Calculated properties

r2SCAN+SOC gives holes in silver copper sulfide in Pnma (remark: The undoped crystal's own electrons and holes change the coefficient by 10 μV/K or more up to 10¹⁸ per cm³ at 600 K and up to 10¹⁹ at 900 K, and the second set's often at heavier doping and lower temperature too. Those values, of which some even have their sign reversed, hang on the gap, and on giving electrons and holes the same relaxation time. r2SCAN usually makes a gap too narrow) a Seebeck coefficient at 600 K (doping 1e+18 per cm³) of 560 μV/K, a Seebeck coefficient at 600 K (doping 1e+19 per cm³) of 441 μV/K, a Seebeck coefficient at 600 K (doping 1e+20 per cm³) of 256 μV/K and a Seebeck coefficient at 600 K (doping 1e+21 per cm³) of 116 μV/K.